Computed values

CeIr3 (R-3m) by DFT (r2SCAN) → N_5d(EF) of Ce in states/(eV·Ce atom) 0.31, N_4f(EF) of Ce in states/(eV·Ce atom) 0.87, N_5d(EF) of Ir in states/(eV·Ir atom) 0.54
TiNbIn (C2/m) by DFT (r2SCAN) → imaginary part of the dielectric constant due to interband transitions at 0.5 eV 78, imaginary part of the dielectric constant due to interband transitions at 0.75 eV 50, imaginary part of the dielectric constant due to interband transitions at 1 eV 34, imaginary part of the dielectric constant due to interband transitions at 1.25 eV 29, imaginary part of the dielectric constant due to interband transitions at 1.5 eV 24, imaginary part of the dielectric constant due to interband transitions at 2 eV 22
zinc silicate (Zn2SiO4) (Pmn2_1, no. 31) by DFT (r2SCAN) (remark: without LO-TO splitting) → highest phonon wavenumber at q = 0 (without LO–TO splitting) 950 cm⁻¹
C16H26B2N2O8 (P1, no. 1) by r2SCAN+rVV10 → computed lowest direct bandgap 4.37 eV
ordered In0.75Ga0.25Sb (I-42m, no. 121), (001) slab, a half layer of In termination above 2 Sb by r2SCAN+rVV10 → outward shift δz of outer In atoms with respect to mid-slab -1.37 angstrom
enargite-type copper selenophosphate, H interstitial by r2SCAN with HSE06 band edges → full width at half maximum of the emission band at 300 K for hole capture at charge 0 0.16 eV
Zn3Rh3Sb (R-3m, no. 166) by hybrid DFT (HSE06) → computed energy gap including spin-orbit interaction 0.00 eV
Rh5TiMg2B2 (P4/mbm, no. 127), (110) slab, a half layer of Rh termination above B and, on the other side, a half layer of Rh termination above Mg2Rh2B2 by DFT (r2SCAN) → surface energy averaged over both terminations 2.17 J m-2, mean tensile surface stress averaged over in-plane directions 0.7 N/m
α-MoB2 (P6/mmm), -1% uniaxial strain along [1-100] by PET-OMAD-S (machine-learned potential) → E_strain 1.310 meV/atom, tension-positive uniaxial stress -4.762 GPa
permingeatite (Cu3SbSe4), dilute limit of Mn doping by DFT (r2SCAN) (remark: it replaces Sb; with a chemical potential of -0.5 eV for the replaced atom) → heat of solution with respect to the pure elemental solute -1.67 eV
RuFe2V (F-43m, no. 216) by DFT (r2SCAN) → shear modulus G 98.4 GPa, elastic modulus 253 GPa, negative ratio of transverse to axial strain 0.29, density 8.65 g/cm³, bulk modulus under hydrostatic loading 197 GPa, AU 0.09
IrRhFe14 (P4/mmm, no. 123) by DFT (r2SCAN) → density 9.18 g/cm³
RbAgN2O6 (P2_1/c, no. 14) by DFT (r2SCAN) → electron occupation of the 4p subshell per rubidium atom 6.0, centre of gravity of the occupied Rb 4p states with respect to the top of the valence band -9.07 eV, electron occupation of the 4d subshell per silver atom 9.9, centre of gravity of the occupied Ag 4d states with respect to the top of the valence band -1.15 eV, electron occupation of the 2p subshell per nitrogen atom 1.8, centre of gravity of the occupied N 2p states with respect to the top of the valence band -8.29 eV
P63/mmc Ru(0001) on Fm-3m KBr(100) by r2SCAN+rVV10 with HSE06 band edges (remark: this method failed a lab check: a barrier's change between two metals on one substrate) → n-type Schottky barrier height 1.81 eV, p-type Schottky barrier height 3.71 eV
CuPdNiLa2 (P2_1/m, no. 11) by DFT (r2SCAN) → mean atomic volume 22 Å³ per atom
PuCaO4 (R-3m, no. 166) by PBEsol+U → net magnetization 0.3 μB per atom
RhPt2Au (R-3m) by DFT (r2SCAN) → computed energy gap including spin-orbit interaction 0.00 eV
YLi2NaSb2 (P-3m1, no. 164) by MACE-MPA-0 (machine-learned potential) (remark: without LO-TO splitting) → highest phonon wavenumber at q = 0 (without LO–TO splitting) 351 cm⁻¹
Hg2Cd5S6Se (R3m, no. 160) by PET-OMat-S+D3(BJ) (machine-learned potential) (remark: without LO-TO splitting) → highest phonon wavenumber at q = 0 (without LO–TO splitting) 292 cm⁻¹
Al2WO6 (P-31m) by DFT (r2SCAN) → lattice parameter a 4.755 angstrom, length of lattice vector c 4.274 angstrom, density 6.623 g/cm³, mean distance to the closest neighbouring atom 1.897 angstrom, shortest Al–neighbor distance in the first coordination shell 1.894 angstrom, d_max from Al to its first coordination shell 1.894 angstrom
Mn2Fe3 (P4/mmm) by DFT (r2SCAN) → Bader volume averaged over Mn sites 12.6 Å³, Bader volume averaged over Fe sites 12.9 Å³
Ga4SnSb2Se (I-42m) by r2SCAN+rVV10 → enthalpy of formation -0.2 eV atom⁻¹
Al7Ir4La3 (C2/m, no. 12) by DFT (r2SCAN) → shear modulus G 36.5 GPa, elastic modulus 98.8 GPa, negative ratio of transverse to axial strain 0.35, density 8.48 g/cm³, bulk modulus under hydrostatic loading 111 GPa, AU 0.87
Cd4Pt2Sr (P4_2/mnm, no. 136) by DFT (r2SCAN) → DOS at the Fermi level (SOC included) 0.33 per eV per atom
Ti8GaN4 (I4/m, no. 87) by DFT (r2SCAN) → shear modulus G 74 GPa, elastic modulus 196 GPa
Tl2In (I4/mmm, no. 139) by rMS-RPBEl → N(E) within ~0.2 eV of EF 0.445 states/eV per atom, mean magnitude of the group velocity on the Fermi surface 9.408 10⁵ m/s
AgK2Sb3O9 (Pn-3, no. 201), O vacancy defect, 12f (0.61, 0.25, 0.25) by r2SCAN with HSE06 band edges (remark: further charges may be stable) → unpaired electron count at charge +2 0.00, unpaired electron count at charge +1 1, unpaired electron count at charge 0 0.00
berthierite (FeSb2S4), (103) slab, S termination above Fe2SbS by DFT (r2SCAN) → outward shift δz of outer S atoms with respect to mid-slab 0.17 angstrom
WCr (Pm-3m) by DFT (r2SCAN) → total spin moment M_spin with spin–orbit coupling (SOC) 0.03 μB per formula unit
GaZn3AgS5 (C222_1, no. 20) by r2SCAN+rVV10 → K0 78 GPa
Hf2NiZn (P4/mmm) by DFT (r2SCAN) → nearest-neighbour bond length d(Hf–Ni) 2.75 angstrom, nearest-neighbour bond length d(Hf–Zn) 2.83 angstrom
EuH2SiO4 (I-42d), 151Eu Mössbauer spectrum by DFT (r2SCAN) → europium isomer shift referenced to EuF3 -14.3 mm/s, nuclear quadrupole coupling constant of europium -4.94 mm/s, Vzz(Eu) -3.93 ×10²¹ V/m², Eu quadrupolar asymmetry parameter ηQ 0.00